Calculated properties

r2SCAN run on AlPO4 (R3m) finished: shear modulus = 9 GPa, Young's modulus = 27 GPa [observed: AlPO4 (α-quartz type, P3121): shear modulus 33.02 GPa (298 K, Hill average from single-crystal constants, ultrasonic pulse)]
r2SCAN run on TaPt2 (1 0 0) surface (Cmcm), terminated by Pt over Ta finished: tensile surface stress averaged over directions = 3.8 N/m
a dielectric-dependent hybrid+SOC run on AgNbO3/NaSbO3 interface, coherently strained to (001)-oriented CaTiO3 finished: hole barrier from the first layer into the second = 2.06 eV, theoretical first layer's gap = 1.93 eV, theoretical second layer's gap = 3.93 eV
r2SCAN run on RbPrHP3O10 (P-1) finished: field gradient Vzz (Rb) = 4.51 ×10²¹ V/m², field gradient's asymmetry (Rb) = 0.93, quadrupole coupling size (Rb) = 14.6 MHz, highest NQR line (Rb) = 8.27 MHz, field gradient Vzz (H) = 2.29 ×10²¹ V/m², field gradient's asymmetry (H) = 0.13
r2SCAN run on Ba2MgSeO6 (Fm-3m) finished: shear modulus = 80 GPa, Young's modulus = 200 GPa
PBE0 run on HfO2 (Pca21), H_i–Ta_Hf (remark: some electrons of Ta_Hf–H_i(-5) may be the host's own; some electrons of Ta_Hf(-4) may be the host's own) finished: binding energy (positive if they attract) (Ta_Hf(-4) + H_i(-1) → Ta_Hf–H_i(-5)) = 0.10 eV
r2SCAN run on HfV6P4 (P-6m2) finished: mean Bader charge (Hf) = 1.58 e, mean Bader charge (V) = 0.88 e, mean Bader charge (P) = -1.71 e
r2SCAN run on Hf3Pt12Zn (P4/mmm) finished: mean Bader charge (Hf) = 2.00 e, mean Bader charge (Pt) = -0.56 e, mean Bader charge (Zn) = 0.76 e